Calculated properties

## Bi6MoO12 (No. 4)
r2SCANh results
clamped-ion dielectric permittivity ε(∞): 4.83
min. optical phonon freq. (Γ point): 32 cm-1
highest zone-centre phonon wavenumber with the longitudinal-optical (LO) correction: 923 cm-1

## AgCu2PS4 (Pmn21)
DFT-HSE06 results
clamped-ion dielectric permittivity ε(∞): 6.70
n: 2.59
refractive index anisotropy (Δn): 0.058
sub-gap reflectivity R: 0.196
electronic polarisability: 23.1 Å³ per formula unit

## KNiIO6 (No. 149)
DFT-r2SCAN results
clamped-ion dielectric permittivity ε(∞): 4.36
vibrational part of the static dielectric constant: 3.43
n: 2.09
refractive index anisotropy (Δn): 0.721
sub-gap reflectivity R: 0.124
electronic polarisability: 16.3 Å³ per formula unit

## FeNbO4 (Pbcn)
HSE06, on the structure from r2SCAN+U results
clamped-ion dielectric permittivity ε(∞): 5.51